According to r2SCAN, Pd4Sr2Ge3Sb (#115) has a volume of the conventional unit cell (10 atoms) of 207.1 Å³ and a volume per atom of 20.71 Å³.

According to r2SCAN+rVV10, Ba2(AsO4)F (C2/m) has a volume of the unit cell (Z = 20) of 2618 Å³ and a volume per atom of 16.36 Å³.

According to PBE, LiCaAlF6 (P312) has a conventional cell volume (9 atoms) of 109.5 Å³.

According to r2SCAN, HgCuAgY3Al3 (#174) has a unit-cell volume of 187.7 Å³, a number of formula units Z of 1 and a volume per atom of 20.86 Å³.

According to r2SCAN+rVV10, CoNiO2 (#166) has a unit cell volume (hexagonal axes, Z = 3) of 111.9 Å³ and a volume per atom of 9.326 Å³.

According to r2SCAN, NbRh3Al2 (P4/mmm) has a cell volume of 84.06 Å³ and a number of atoms in the cell of 6.

According to GFN1-xTB (tight binding), Ga6InAs7 (#146) has a conventional cell volume (hexagonal axes) of 1014 Å³ and a number of atoms in the cell of 42.

At the r2SCAN level, CdSnSe2 (#123) shows a unit cell volume (4 atoms) of 100.1 Å³.

According to SevenNet-l3i5 (machine-learned potential), GeSiO4 (Cmmm) has a unit cell volume of 105.4 Å³, a number of formula units Z of 2 and a volume per atom of 8.785 Å³.

According to PBEsol, AuAgCs2Te2 (#187) has a unit cell volume (Z = 1) of 214.2 Å³ and a volume per atom of 35.70 Å³.

At the r2SCAN level, Cd3Ni2Mg12 (#139) shows a conventional cell volume (34 atoms) of 687.5 Å³.

At the r2SCAN level, MoLi2Te3 (#28) shows a unit cell volume (72 atoms) of 1868 Å³ and a volume per atom of 25.95 Å³.